DFT results

According to r²SCAN+rVV10, CsTl2NbS4 (space group I-42m) has a cesium electric field gradient (V_zz) of -9.39 ×10²¹ V/m², a (V_xx − V_yy)/V_zz at the Cs site of 0.00, a modulus of the cesium nuclear quadrupole coupling e²Qq/h of 0.778 MHz, a highest nuclear quadrupole resonance frequency of cesium of 0.167 MHz, a thallium electric field gradient (V_zz) of -15.8 ×10²¹ V/m² and a (V_xx − V_yy)/V_zz at the Tl site of 0.07.
According to rVV10, GeAsSe (space group Pnna) (+1.5% uniaxial strain along [010]) (remark: without LO-TO splitting) has a highest optical phonon frequency at Γ of 293 cm^-1.
At the r²SCAN+rVV10 level, C13H16N4O2 (space group P-1) shows a theoretical minimum vertical gap between the valence and conduction bands of 2.87 eV.
According to HSE06 + spin-orbit coupling, holes in Ge2OF4 (space group Cc) (remark: The holes are so heavy that they may hop rather than move in bands, which the calculation assumes) has a thermopower S with 1e+18 carriers/cm³ at room temperature of 691 μV/K, a thermopower S with 1e+19 carriers/cm³ at room temperature of 492 μV/K, a thermopower S with 1e+20 carriers/cm³ at room temperature of 294 μV/K and a thermopower S with 1e+21 carriers/cm³ at room temperature of 112 μV/K.
According to r²SCAN+rVV10, a neutral vacancy on the S sublattice in Cd5TeS4 (space group I-4m2) (site 4f at 0 0.5 0.64, S-rich) has a formation energy without structural relaxation of 3.73 eV and a change in net magnetisation of 0.0 Bohr magnetons.
At the DFT (r2SCAN) level, GaTaHf (space group Fmmm) shows a modulus of the tantalum nuclear quadrupole coupling e²Qq/h of 356 MHz, a highest nuclear quadrupole resonance frequency of tantalum of 74.9 MHz, a gallium electric field gradient (V_zz) of 6.53 ×10²¹ V/m², a (V_xx − V_yy)/V_zz at the Ga site of 0.08, a modulus of the gallium nuclear quadrupole coupling e²Qq/h of 27.0 MHz and a highest nuclear quadrupole resonance frequency of gallium of 13.5 MHz.
At the DFT (r2SCAN) level, Ir7Ba2O18 (space group P-1) shows a theoretical energy band gap of 0.00 eV.
At the r²SCAN+rVV10 with HSE06 band edges level, R3m MoS2(0001) on R3m CsGeI3(11-20) shows a valence band lineup (MoS2 measured from CsGeI3) of -0.52 eV and a conduction band lineup (MoS2 measured from CsGeI3) of -0.17 eV.